DFT results

Compound, Space group, Method, Remark, Result, expt.
Cr2S3, P21/m, r2SCAN, -, lattice vibrational entropy at 50 K 5.5 J/(mol K); lattice vibrational entropy at 100 K 26.0 J/(mol K); lattice vibrational entropy at 200 K 76.5 J/(mol K); lattice vibrational entropy at 298 K 117.5 J/(mol K); lattice vibrational entropy at 600 K 198.5 J/(mol K); lattice vibrational entropy at 1000 K 261.0 J/(mol K), -
digallium pentatelluride (Ga2Te5), I4/m, PBEsol, -, lowest zone-center optical phonon frequency (negative if imaginary) 61.18 cm-1; average linear CTE at room temperature 12.68 ×10⁻⁶ K⁻¹; CTE perpendicular to c at room temperature 12.71 ×10⁻⁶ K⁻¹; CTE ∥ c at room temperature 12.61 ×10⁻⁶ K⁻¹; heat-capacity-weighted average of the mode Grüneisen parameters at room temperature 0.639; isobaric heat capacity at room temperature 170.66 J/(mol K), -
melt-quenched amorphous Zr0.36Hf0.26Al0.23Y0.15O1.81, -, r2SCAN+rVV10, a learned potential made the glass, lattice vibrational entropy at room temperature 2.24 k_B per atom; zero-point energy (ZPE) 71.4 meV atom⁻¹, -
Nb2Rh2In, I4/mmm, PBEsol+DMFT, -, Sommerfeld constant 13.675 mJ/(mol K²), -
sodium yttrium oxide (NaYO2), C2/c, r2SCAN, -, lattice vibrational entropy at 50 K 4.0 J/(mol K); lattice vibrational entropy at 100 K 19.2 J/(mol K); lattice vibrational entropy at 200 K 56.4 J/(mol K); lattice vibrational entropy at 298 K 87.2 J/(mol K); lattice vibrational entropy at 600 K 150.8 J/(mol K); lattice vibrational entropy at 1000 K 200.4 J/(mol K), -
Ba3AuP, P21/m, r2SCAN+rVV10, -, energy above the convex hull 105 meV atom⁻¹; cohesive energy of the solid 3.65 eV/atom; electronic density of states at the Fermi level N(E_F) 0.58 per eV per atom; bare Sommerfeld coefficient 6.85 mJ/(mol K²); density 4.88 g/cm3; E_form (SOC) -0.831 eV/atom, -
Hf3Te2, I4/mmm, "r2SCAN+rVV10, quasi-harmonic to first order, at constant pressure, with the electrons' part, if any", -, r2SCAN-calculated heat capacity Cp at room temperature 123.5 J/(mol K), -
orthorhombic Ba2ErCu3O7, -, r2SCAN, -, energy above the convex hull 12 meV atom⁻¹; electronic density of states at the Fermi level N(E_F) 0.19 per eV per atom; bare Sommerfeld coefficient 5.9 mJ/(mol K²); density 7.25 g/cm3; total magnetic moment without the 4f contribution 0.00 μB per formula unit, -
VCo3Be2, Cmcm, "r2SCAN, harmonic", -, "first phonon band gap edge ratio from r2SCAN (upper/lower, 1 when there is no gap) 1.27; phonon zero-point energy computed with the r2SCAN functional 60.9 meV atom⁻¹; harmonic vibrational entropy at 298 K from r2SCAN 109.2 J/(mol K)", -
beryllium monoxide (BeO), Pm-3n, r2SCAN, -, lowest zone-center optical phonon frequency (negative if imaginary) 334.6 cm-1; average linear CTE at room temperature 4.086 ×10⁻⁶ K⁻¹; heat-capacity-weighted average of the mode Grüneisen parameters at room temperature 0.815; isobaric heat capacity at room temperature 26.92 J/(mol K); 298.15 K entropy 16.078 J/(mol K), "BeO (P63mc): linear thermal expansion coefficient 9 10⁻⁶/K (mean value), heat capacity 26.26 J/(mol K); BeO (bromellite, P63mc): Grüneisen parameter 1.27 (298 K); BeO (hexagonal, P63mc): standard entropy 14 J/(mol K)"
melt-quenched amorphous As0.19Te0.08S0.73, -, r2SCAN+rVV10, a learned potential made the glass, lattice vibrational entropy at room temperature 4.17 k_B per atom; zero-point energy (ZPE) 38.0 meV atom⁻¹, -
VPd2Ag, Cmmm, PBEsol+DMFT, -, Sommerfeld constant 12.096 mJ/(mol K²), -
EuPt2Si2, I4/mmm, r2SCAN, -, energy above the convex hull 73 meV atom⁻¹; cohesive energy of the solid 5.57 eV/atom; electronic density of states at the Fermi level N(E_F) 0.67 per eV per atom; bare Sommerfeld coefficient 7.95 mJ/(mol K²); density 11.16 g/cm3; E_form (SOC) -0.985 eV/atom, -
BiSnSe3, P21/m, r2SCAN+rVV10, -, energy above the convex hull 68 meV atom⁻¹; cohesive energy of the solid 3.20 eV/atom; electronic density of states at the Fermi level N(E_F) 0.32 per eV per atom; bare Sommerfeld coefficient 3.80 mJ/(mol K²); density 6.56 g/cm3; E_form (SOC) -0.330 eV/atom, -
Zn5Ga2Al2, Imma, r2SCAN, -, energy above the convex hull 111 meV atom⁻¹; cohesive energy of the solid 2.14 eV/atom; electronic density of states at the Fermi level N(E_F) 0.31 per eV per atom; bare Sommerfeld coefficient 6.57 mJ/(mol K²); density 5.92 g/cm3, -
LaPd2Sn2, P21/m, r2SCAN, -, energy above the convex hull 0.0 meV atom⁻¹; cohesive energy of the solid 4.59 eV/atom; electronic density of states at the Fermi level N(E_F) 0.53 per eV per atom; bare Sommerfeld coefficient 6.25 mJ/(mol K²); density 8.59 g/cm3; E_form (SOC) -0.861 eV/atom, -